Calculated properties

According to r2SCAN, SrCdZnSi2 (I-4m2) has a cell volume V of 208.4 Å³ and a number of formula units Z of 2.
According to PBE, scheelite-type NaIO4 (I41/a) has a cell volume V of 363.1 Å³ and a number of formula units Z of 4.
According to r2SCAN, YRu₂Ge₂ (yttrium ruthenium germanide) (I4/mmm) has a cell volume V of 176.4 Å³, a number of atoms in the cell of 10 and a volume per atom of 17.64 Å³.
At the r²SCAN+rVV10 level, TaSTe (P6̄m2) shows a cell volume V of 138.6 Å³, a number of atoms in the cell of 6 and a volume per atom of 23.10 Å³.